First-principles data

| Compound | Symmetry | Theory | Remark | Result |
|---|---|---|---|---|
| Sc4Y3GdO12 | Pm | HISS | another spin order may be lower | total magnetic moment 7.0 μB per formula unit |
| Au4Ti | Immm | r2SCAN | - | net moment per formula unit 0.81 μB |
| Hf6Ga3InN6Cl6 | P-3 | r²SCAN+rVV10 | - | total magnetic moment 0.00 μB per formula unit |
| Hf3GeO8 | P-43m | r2SCAN | - | net magnetic moment 0.00 μB/formula unit |
| NiFeMn | I4mm | r²SCAN+rVV10 | another spin order may be lower | net moment per formula unit 6.43 μB |
| rock-salt SrTe | Fm-3m | r2SCAN | - | total magnetic moment per formula unit 0.00 μB |
| MnCa2SbO6 | P-1 | r²SCAN+U | - | net magnetisation per formula unit 0.00 Bohr magnetons |
| Fe2CoPb | F-43m | PBEsol | another spin order may be lower | total magnetic moment 5.61 μB/formula unit |
| Pt2MnSc | I4/mmm | LDA | - | net magnetic moment 4.18 μB per formula unit |
| Tl7Tm | Fm-3m | r2SCAN | 4f moments left out | magnetic moment 0.00 μB/formula unit |
| Ni2CoFe | Cmmm | LDA | - | magnetic moment 5.60 μB/formula unit |
| rock-salt GdS | - | r2SCAN | not the ground state | net magnetic moment 7.03 μB/formula unit |
| AlCu3Ti2 | Cmmm | AM05 | another spin order may be lower | net magnetic moment 1.23 μB per formula unit |
| SrK3F5 | Cmc2_1 | r²SCAN+rVV10 | - | total magnetic moment 0.00 μB per formula unit |
| Bi2Sr2S5 | P-3m1 | r²SCAN+rVV10 | - | net magnetic moment 0.00 μB per formula unit |
| CuHgSe2O6 | P2_1/c | HSEsol | in its own antiferromagnetic order | total magnetic moment 0.00 μB per formula unit |
| CsPd5SbS2 | P4/mmm | PBEsol | - | net magnetic moment 0.00 μB per formula unit |
| V2La2Sr5O11 | I4/mmm | r²SCAN+U | - | net magnetisation per formula unit 0.00 Bohr magnetons |
| RhCuF6 | R-3 | r2SCAN | - | net magnetic moment 2.0 μB per formula unit |
| Ta7Yb2C8 | P-3m1 | r2SCAN | - | net magnetic moment 0.00 μB per formula unit |
| NbGdB4 | P6/mmm | r2SCAN | - | total spin moment per formula unit 7.0 μB |
| Sb8Te | P-3m1 | r²SCAN+rVV10 | - | net moment per formula unit 0.00 μB |
| Pt5B2 | C2/m | r2SCAN | - | total magnetic moment 0.00 μB per formula unit |
| Ni3Co3Fe2 | Pmmm | PBEsol | another spin order may be lower | net magnetic moment 12.15 μB/formula unit |